Computed values

With r²SCAN+U, we obtain for Mg₁₄CoFeO₁₆ (P4/mmm) a Co 3d PDOS per atom integrated over occupied states of 7.2, a band center ε_3d − E_VBM of occupied Co states of -3.45 eV, a Fe 3d PDOS per atom integrated over occupied states of 6.2, a band center ε_3d − E_VBM of occupied Fe states of -3.36 eV, an O 2p PDOS per atom integrated over occupied states of 5.5 and a band center ε_2p − E_VBM of occupied O states of -3.87 eV.